[r2SCAN+U] K2MoF6 (space group P-3m1, trigonal): 300 K effective density of valence-band states NV = 7e+20 cm^-3, energy offset ΔE to the next same-spin valence band = 0.00 eV, magnitude of the VBM offset between spin channels = 2.98 eV
[r2SCAN+rVV10] In2NpBr4F2 (space group C2/m, monoclinic): 300 K effective density of valence-band states NV = 4.2e+19 cm^-3, energy offset ΔE to the next same-spin valence band = 0.13 eV, magnitude of the VBM offset between spin channels = 0.14 eV
[r2SCAN+U+rVV10] KCuFeCl5 (space group C2/c, monoclinic): 300 K effective density of valence-band states NV = 8.4e+19 cm^-3, energy offset ΔE to the next same-spin valence band = 0.30 eV, magnitude of the VBM offset between spin channels = 0.38 eV
[r2SCAN+U] MgMoF6 (space group R-3, rhombohedral): 300 K effective density of valence-band states NV = 2.4e+21 cm^-3, energy offset ΔE to the next same-spin valence band = 0.00 eV, magnitude of the VBM offset between spin channels = 2.96 eV
[r2SCAN+rVV10] K2AcUS4 (space group P2/m): 300 K effective density of valence-band states NV = 1.5e+20 cm^-3, energy offset ΔE to the next same-spin valence band = 0.08 eV, magnitude of the VBM offset between spin channels = 2.75 eV
[r2SCAN+U] CuFeCr2O7 (space group P1, triclinic): 300 K effective density of valence-band states NV = 5.7e+19 cm^-3, energy offset ΔE to the next same-spin valence band = 0.35 eV, magnitude of the VBM offset between spin channels = 0.85 eV
[r2SCAN+U] TlHg2MoF6 (space group Immm, orthorhombic): 300 K effective density of valence-band states NV = 1.1e+20 cm^-3, energy offset ΔE to the next same-spin valence band = 0.34 eV, magnitude of the VBM offset between spin channels = 0.10 eV
[r2SCAN+U] FeTiRuO6 (space group P-31c, trigonal): 300 K effective density of valence-band states NV = 4e+20 cm^-3, energy offset ΔE to the next same-spin valence band = 0.00 eV, magnitude of the VBM offset between spin channels = 0.62 eV
[r2SCAN+U] K2BaMnV2O8 (space group P-3m1, trigonal): 300 K effective density of valence-band states NV = 1.8e+21 cm^-3, energy offset ΔE to the next same-spin valence band = 0.00 eV, magnitude of the VBM offset between spin channels = 1.07 eV
[r2SCAN+rVV10] USeCl (space group P-1, triclinic): 300 K effective density of valence-band states NV = 2.6e+20 cm^-3, energy offset ΔE to the next same-spin valence band = 0.01 eV, magnitude of the VBM offset between spin channels = 2.04 eV
[r2SCAN+U] CaMg30CoO32 (space group P4/mmm): 300 K effective density of valence-band states NV = 1.6e+20 cm^-3, energy offset ΔE to the next same-spin valence band = 0.45 eV, magnitude of the VBM offset between spin channels = 0.20 eV
[r2SCAN+rVV10] CuC10O2N2H8S2 (space group P-1, triclinic): 300 K effective density of valence-band states NV = 1.8e+20 cm^-3, energy offset ΔE to the next same-spin valence band = 0.21 eV, magnitude of the VBM offset between spin channels = 0.12 eV
[r²SCAN] CaCuPu2O8 (space group Cmmm): 300 K effective density of valence-band states NV = 2e+20 cm^-3, energy offset ΔE to the next same-spin valence band = 0.17 eV, magnitude of the VBM offset between spin channels = 0.67 eV
[r2SCAN+rVV10] InNpSnCl6 (space group P-31c, trigonal): 300 K effective density of valence-band states NV = 1e+21 cm^-3, energy offset ΔE to the next same-spin valence band = 0.00 eV, magnitude of the VBM offset between spin channels = 0.90 eV
[r2SCAN+U] CaLaMnSnO6 (space group P1, triclinic): 300 K effective density of valence-band states NV = 2.2e+19 cm^-3, energy offset ΔE to the next same-spin valence band = 0.30 eV, magnitude of the VBM offset between spin channels = 1.49 eV
[r²SCAN] NaPuWO4(SO4) (space group I-4, tetragonal): 300 K effective density of valence-band states NV = 2.1e+21 cm^-3, energy offset ΔE to the next same-spin valence band = 0.20 eV, magnitude of the VBM offset between spin channels = 3.00 eV
[r2SCAN+rVV10] Rb3CuCl5 (space group Ibam, orthorhombic): 300 K effective density of valence-band states NV = 1.5e+20 cm^-3, energy offset ΔE to the next same-spin valence band = 0.00 eV, magnitude of the VBM offset between spin channels = 0.15 eV
[r2SCAN+U] KNa2Ni2O4 (space group P21/c, monoclinic): 300 K effective density of valence-band states NV = 9.1e+20 cm^-3, energy offset ΔE to the next same-spin valence band = 0.00 eV, magnitude of the VBM offset between spin channels = 0.07 eV
[r²SCAN] Cs2Cu3IrF12 (space group R-3m): 300 K effective density of valence-band states NV = 4.2e+20 cm^-3, energy offset ΔE to the next same-spin valence band = 0.00 eV, magnitude of the VBM offset between spin channels = 0.08 eV
[r²SCAN] TbCu(SO4)(OH)3 (space group Pnma, orthorhombic): 300 K effective density of valence-band states NV = 1.7e+20 cm^-3, energy offset ΔE to the next same-spin valence band = 0.00 eV, magnitude of the VBM offset between spin channels = 0.34 eV
[r²SCAN] Na3InCr2Se6 (space group C2/m, monoclinic): 300 K effective density of valence-band states NV = 6.6e+19 cm^-3, energy offset ΔE to the next same-spin valence band = 0.00 eV, magnitude of the VBM offset between spin channels = 0.08 eV
[r²SCAN] GeNb3(PO4)6 (space group R3, rhombohedral): 300 K effective density of valence-band states NV = 3.9e+20 cm^-3
[r²SCAN] SrIrF6 (space group Fm-3m, cubic): 300 K effective density of valence-band states NV = 1.4e+21 cm^-3, energy offset ΔE to the next same-spin valence band = 0.00 eV, magnitude of the VBM offset between spin channels = 0.26 eV
[r²SCAN] PaPuGe2O8 (space group I-4m2): 300 K effective density of valence-band states NV = 1.1e+21 cm^-3, energy offset ΔE to the next same-spin valence band = 0.12 eV
[r2SCAN+rVV10] C12H8Cl2CoN4 (space group Fdd2, orthorhombic): 300 K effective density of valence-band states NV = 8e+20 cm^-3, energy offset ΔE to the next same-spin valence band = 0.00 eV, magnitude of the VBM offset between spin channels = 0.22 eV
[r2SCAN+rVV10] Rb2U3SnS8 (space group R3m, rhombohedral): 300 K effective density of valence-band states NV = 5.4e+20 cm^-3, energy offset ΔE to the next same-spin valence band = 0.00 eV, magnitude of the VBM offset between spin channels = 1.24 eV
[r²SCAN] Ba2Pu3O8 (space group C2/m, monoclinic): 300 K effective density of valence-band states NV = 2.6e+20 cm^-3, energy offset ΔE to the next same-spin valence band = 0.03 eV, magnitude of the VBM offset between spin channels = 2.19 eV
[r2SCAN+U+rVV10] Cr3TeI6Br (space group P3m1, trigonal): 300 K effective density of valence-band states NV = 1.2e+20 cm^-3, energy offset ΔE to the next same-spin valence band = 0.00 eV, magnitude of the VBM offset between spin channels = 0.02 eV
[r2SCAN+rVV10] Ca(XeF2)4(AsF6)2 (space group P21): 300 K effective density of valence-band states NV = 1.9e+21 cm^-3, ΔE(VB1–VB2) = 0.00 eV
[r²SCAN] PdIr2O6 (space group P321, trigonal): 300 K effective density of valence-band states NV = 2e+20 cm^-3, energy offset ΔE to the next same-spin valence band = 0.00 eV, magnitude of the VBM offset between spin channels = 0.01 eV
[r2SCAN+U] KIn2CrF6 (space group Pnnm, orthorhombic): 300 K effective density of valence-band states NV = 8.6e+19 cm^-3, energy offset ΔE to the next same-spin valence band = 0.00 eV, magnitude of the VBM offset between spin channels = 0.27 eV
[r²SCAN] Li4IrTcO6 (space group C2, monoclinic): 300 K effective density of valence-band states NV = 2.9e+20 cm^-3, energy offset ΔE to the next same-spin valence band = 0.26 eV, magnitude of the VBM offset between spin channels = 0.32 eV